Q: What does PBEsol+DMFT give for Mo₃C₂P [R32, no. 155]?
A: The γ_el is 4.488 mJ/(mol K²).

Q: What does PBEsol+DMFT give for Sc4TiCd5 [P4/mmm] (+1% biaxial strain in the (110) plane)?
A: The γ_el is 29.09 mJ/(mol K²).